| compound | space group | system | functional | result |
|---|---|---|---|---|
| HfZrCdAg | P4mm | - | PBEsol | softest optical mode frequency at q = 0 (negative if unstable) 88.84 1/cm; ρab (phonon-limited, 300 K) 20.82 μΩ-cm; ρc (phonon-limited, 300 K) 17.80 μΩ-cm; electron-phonon coupling strength λ 0.277; electronic mean free path ℓ at 300 K 10.16 nm |
| Ca2Pd3P4 | I4/mmm | - | r2SCAN | real part of the dielectric constant at a wavelength of 633 nm -8.2; imaginary part of the dielectric function at 633 nm 13 |
| BaCa4Se5 | C2/m | - | r2SCAN+rVV10 | K0 50 GPa |
| TiCoNi | I4mm | at 7.5 GPa | r2SCAN | magnetic moment per atom 0.36 μB per atom |
| Nb2Ni2Au | P4/mbm | - | r2SCAN | interband ε2 at 0.5 eV 70; interband ε2 at 0.75 eV 37; interband ε2 at 1 eV 26; interband ε2 at 1.25 eV 31; interband ε2 at 1.5 eV 29; interband ε2 at 2 eV 23 |
| RbTlTcBr6 | C2/c | - | r2SCAN+rVV10 shifted to the HSE06 gap | long-wavelength refractive index 2.08; ion-clamped dielectric constant 4.32; n(589 nm) 2.32; zero-frequency electronic birefringence Δn(0) 0.103; 589 nm birefringence 0.228; energy at which direct absorption first reaches 1 per micrometre 2.48 eV |
| FrSc(SeO4)2 | P-3 | H_i | HSE06 | (−/+) transition level above the valence band 3.38 eV; (−/+) transition level below the conduction band 2.83 eV |
| Zn2In2Se5 | R3m | - | r2SCAN+rVV10 | n-type DOS effective mass 0.075 mₑ; Nc at 300 K 5.2e+17 per cm³; energy difference between the first and second conduction bands 0.92 eV; hole effective mass mp* 0.80 mₑ; density of states effective mass of holes 2.0 mₑ; effective DOS Nv (T = 300 K) 6.8e+19 per cm³ |